DFT results

intermetallic LiBi (space group P4/mmm) was studied in AM05, where its cell volume (Z = 1) equals 47.24 Å³. CuMg2Cl6 (space group C2/m) was studied in r2SCAN+rVV10, where its cell volume equals 387.2 Å³ and its number of atoms in the cell equals 18. Within SevenNet-0 (machine-learned potential), Ga2PSb (space group R3m) is found to have a cell volume (hexagonal axes) of 298.2 Å³ and a number of formula units Z of 3. Within N12, intermetallic Zr₄Mo₃ (space group I4/mmm) is found to have a cell volume (Z = 2) of 266.8 Å³. the strontium nickel oxide SrNi₄O₈ (space group R3̄m) was studied in r²SCAN, where its cell volume (hexagonal axes, Z = 3) equals 496.1 Å³. the cesium manganese fluoride Cs₃Mn₂F₉ (space group C2) was studied in r2SCAN+U+rVV10, where its cell volume equals 508.5 Å³ and its number of atoms in the cell equals 28. Within r²SCAN, Al₈P₇Sb (space group F4̄3m) is found to have a cell volume of 1375 Å³, a number of formula units Z of 4 and a volume per atom of 21.49 Å³. CaZn2As2 (space group P-3m1) was studied in r²SCAN, where its cell volume (5 atoms) equals 104.4 Å³. Within r2SCAN+rVV10, the potassium strontium iodide K₄SrI₆ (space group R3̄c) is found to have a cell volume (hexagonal axes) of 2837 Å³ and a number of formula units Z of 6. intermetallic Ti₂NiOs (space group Fm3̄m) was studied in r²SCAN, where its cell volume (16 atoms) equals 226.1 Å³. Within GGA-PBEsol, intermetallic CaNi₂LiZn₂ (space group P3̄m1) is found to have a cell volume (Z = 1) of 95.43 Å³ and a volume per atom of 15.90 Å³. K₂ZnCH₆ (space group Pnma) was studied in r²SCAN, where its cell volume (Z = 4) equals 520.8 Å³.